Simulation summary

With r2SCAN+rVV10, we obtain for Rb$_2$UO$_2$S$_2$ (C2/m, #12) an electron DOS effective mass of 27 m₀, a N$_C$ (300 K) of 3.6e+21 cm⁻³, an energy separation to the next conduction band of 0.00 eV, a hole effective mass m$_p$* of 5.9 m₀, a density of states effective mass of holes of 12 m₀ and a hole effective density of states (Nv) at 300 K of 1.1e+21 cm⁻³. Calculations on NiCoMnF$_6$ (P4$_2$nm, #102) with r2SCAN+U yield an electron DOS effective mass of 42 m₀, a N$_C$ (300 K) of 6.9e+21 cm⁻³, a separation between the lowest conduction band and the next one of the same spin of 0.19 eV, a hole effective mass m$_p$* of 5.3 m₀, a density of states effective mass of holes of 10 m₀ and a hole effective density of states (Nv) at 300 K of 8.2e+20 cm⁻³. Calculations on Ca$_3$CoMnO$_6$ (C2/c, #15) with r2SCAN+U yield an electron DOS effective mass of 4.0 m₀, a N$_C$ (300 K) of 2e+20 cm⁻³, a separation between the lowest conduction band and the next one of the same spin of 0.00 eV, an opposite-spin CB edge relative to the overall CB minimum of 0.31 eV, a hole effective mass m$_p$* of 3.3 m₀ and a density of states effective mass of holes of 2.5 m₀. Calculations on ordered ZrI$_{2.5}$Cl$_{0.5}$ (Amm2, #38) with r2SCAN+rVV10 yield an electron DOS effective mass of 1.3 m₀, a N$_C$ (300 K) of 3.7e+19 cm⁻³, an energy separation to the next conduction band of 0.38 eV, a hole effective mass m$_p$* of 0.40 m₀, a density of states effective mass of holes of 2.6 m₀ and a hole effective density of states (Nv) at 300 K of 1.1e+20 cm⁻³.